Simulation summary

La2Ta3Si4 [P2_1/c, #14]
functional: r²SCAN
N(EF): 0.50 per eV per atom

ordered Ge0.75Si0.25O2 [P3_221, #154], oxygen interstitial
functional: HSE06
charge-state transition level (+2/+1) referenced to the VBM: 1.56 eV
charge-state transition level (+2/+1) under the CBM: 4.38 eV
charge-state transition level (+1/0) referenced to the VBM: 1.70 eV
charge-state transition level (+1/0) under the CBM: 4.24 eV
charge-state transition level (0/-1) referenced to the VBM: 3.62 eV
charge-state transition level (0/-1) under the CBM: 2.32 eV